First-principles data

We ran DFT (r2SCAN) on double perovskite Gd2ZnTiO6 (for T = 300 K) and found that its phonon frequency below which 50% of the heat is carried for a grain size of 100 nm is 67 cm-1 and its phonon frequency below which 90% of the heat is carried for a grain size of 100 nm is 222 cm-1.